Calculated properties

We ran hybrid DFT (HSE06) on C16H26B2N2O8 (space group P1) and found that its calculated band gap is 5.21 eV.